{"formula": "NbTi₃Ge₂C₂", "sg": "No. 156", "xc": "DFT-r2SCAN", "resistivity times mean free path along worst axis [×10⁻¹⁶ Ω m²]": 21.6}
{"formula": "AuAg₃Mg₄", "sg": "No. 166", "xc": "DFT-r2SCAN", "resistivity times mean free path along worst axis [×10⁻¹⁶ Ω m²]": 11.0}
{"formula": "CuAgZn2", "sg": "P4/mmm", "xc": "DFT-r2SCAN", "resistivity times mean free path along worst axis [×10⁻¹⁶ Ω m²]": 8.37}
{"formula": "Eu₂AsO₇C", "sg": "No. 2", "xc": "DFT-r2SCAN", "resistivity times mean free path along worst axis [×10⁻¹⁶ Ω m²]": 271, "spin polarisation of current [%]": 100}
{"formula": "Pd5ZnS", "sg": "P4/mmm", "xc": "DFT-r2SCAN", "resistivity times mean free path along worst axis [×10⁻¹⁶ Ω m²]": 27.7}
{"formula": "SnAu₂Te₃", "sg": "No. 164", "xc": "r²SCAN+rVV10", "resistivity times mean free path along worst axis [×10⁻¹⁶ Ω m²]": 19.0}
{"formula": "In₂Pt₃Sb", "sg": "No. 63", "xc": "DFT-r2SCAN", "resistivity times mean free path along worst axis [×10⁻¹⁶ Ω m²]": 17.4}
{"formula": "Zn₄AgBa₂Si₃", "sg": "No. 115", "xc": "DFT-r2SCAN", "resistivity times mean free path along worst axis [×10⁻¹⁶ Ω m²]": 43.0}
{"formula": "Sc₂Y₂C₂N", "sg": "No. 12", "xc": "DFT-r2SCAN", "resistivity times mean free path along worst axis [×10⁻¹⁶ Ω m²]": 170, "spin polarisation of current [%]": 56}
{"formula": "Y5In4Ga", "sg": "P4/mmm", "xc": "DFT-r2SCAN", "resistivity times mean free path along worst axis [×10⁻¹⁶ Ω m²]": 39.1}
{"formula": "Al₃ZnCa₄", "sg": "No. 25", "xc": "DFT-r2SCAN", "resistivity times mean free path along worst axis [×10⁻¹⁶ Ω m²]": 67.8}
{"formula": "GaInAuZr", "sg": "No. 47", "xc": "DFT-r2SCAN", "resistivity times mean free path along worst axis [×10⁻¹⁶ Ω m²]": 25.4}
{"formula": "Ce2Np2S7", "sg": "Imm2", "xc": "DFT-r2SCAN", "resistivity times mean free path along worst axis [×10⁻¹⁶ Ω m²]": 163, "spin polarisation of current [%]": 100}
{"formula": "GaNi₄La", "sg": "No. 65", "xc": "DFT-r2SCAN", "resistivity times mean free path along worst axis [×10⁻¹⁶ Ω m²]": 22.3}
{"formula": "ScZnAl2", "sg": "P4/mmm", "xc": "DFT-r2SCAN", "resistivity times mean free path along worst axis [×10⁻¹⁶ Ω m²]": 14.4}
{"formula": "CoTi₃Hf₃Te₂", "sg": "No. 189", "xc": "DFT-r2SCAN", "resistivity times mean free path along worst axis [×10⁻¹⁶ Ω m²]": 87.6}
{"formula": "La5InGa4", "sg": "P4/mmm", "xc": "DFT-r2SCAN", "resistivity times mean free path along worst axis [×10⁻¹⁶ Ω m²]": 41.6}
{"formula": "Mn₂VTa", "sg": "No. 51", "xc": "DFT-r2SCAN", "resistivity times mean free path along worst axis [×10⁻¹⁶ Ω m²]": 17.9, "spin polarisation of current [%]": -11}
{"formula": "Zr₃BP", "sg": "No. 63", "xc": "DFT-r2SCAN", "resistivity times mean free path along worst axis [×10⁻¹⁶ Ω m²]": 24.5}
{"formula": "Sc₆SiAs₂S₃", "sg": "No. 12", "xc": "DFT-r2SCAN", "resistivity times mean free path along worst axis [×10⁻¹⁶ Ω m²]": 20.5}
{"formula": "Al₂La₃Si₂", "sg": "No. 71", "xc": "DFT-r2SCAN", "resistivity times mean free path along worst axis [×10⁻¹⁶ Ω m²]": 159}
{"formula": "RhCoTeO₆", "sg": "No. 163", "xc": "r²SCAN+U", "resistivity times mean free path along worst axis [×10⁻¹⁶ Ω m²]": 66.3, "spin polarisation of current [%]": -100}
{"formula": "Y₂S", "sg": "No. 129", "xc": "r²SCAN+rVV10", "resistivity times mean free path along worst axis [×10⁻¹⁶ Ω m²]": 191}
{"formula": "La6AsSe3S2", "sg": "C2/m", "xc": "r²SCAN+rVV10", "resistivity times mean free path along worst axis [×10⁻¹⁶ Ω m²]": 28.4}
{"formula": "Au₂Sb", "sg": "No. 63", "xc": "DFT-r2SCAN", "resistivity times mean free path along worst axis [×10⁻¹⁶ Ω m²]": 12.2}
{"formula": "Rh₂Ti", "sg": "No. 62", "xc": "DFT-r2SCAN", "resistivity times mean free path along worst axis [×10⁻¹⁶ Ω m²]": 31.3}
{"formula": "Mn₂CrB₄", "sg": "No. 71", "xc": "DFT-r2SCAN", "resistivity times mean free path along worst axis [×10⁻¹⁶ Ω m²]": 15.7, "spin polarisation of current [%]": -3}
{"formula": "Mg3Pt2Ag", "sg": "Cmmm", "xc": "DFT-r2SCAN", "resistivity times mean free path along worst axis [×10⁻¹⁶ Ω m²]": 18.1}
{"formula": "Ir₃Rh₂Mo₃", "sg": "No. 71", "xc": "DFT-r2SCAN", "resistivity times mean free path along worst axis [×10⁻¹⁶ Ω m²]": 12.6}
{"formula": "Sn₂V₃NbC₂", "sg": "No. 156", "xc": "DFT-r2SCAN", "resistivity times mean free path along worst axis [×10⁻¹⁶ Ω m²]": 42.0}
{"formula": "Zn₂PdSrSi", "sg": "No. 44", "xc": "DFT-r2SCAN", "resistivity times mean free path along worst axis [×10⁻¹⁶ Ω m²]": 17.7}
{"formula": "GaMg₃Ca₄", "sg": "No. 123", "xc": "DFT-r2SCAN", "resistivity times mean free path along worst axis [×10⁻¹⁶ Ω m²]": 17.2}